First-principles data

We ran Meep, on r2SCAN on tetragonal B2ReTi2 (No. 127) and found that its photomask dense-line image contrast is 94.3 % and its mask-induced best-focus difference between two pitches is 6.1 nm.